First-principles data

Within r2SCAN+U, a (100)-oriented surface of GeVO<sub>4</sub> (I4<sub>1</sub>md, No. 109) (outermost layer O, subsurface GeVO<sub>2</sub>) is found to have a surface energy per unit area of 0.89 J/m².

Within r2SCAN+U+rVV10, KTiBr4 (P-1) is found to have an energy above the convex hull of 10 meV per atom and a calculated density of 3.59 g/cm3.